With r2SCAN + SOC, we obtain for Ca$_{2}$AsN$_{3}$ (Cmce) a hole-band spin splitting of 0.00 meV, an α (VB spin splitting) of 0.00 eV Å, a spin splitting of the conduction band of 0.00 meV and a conduction-band spin-splitting constant α of 0.00 eV Å.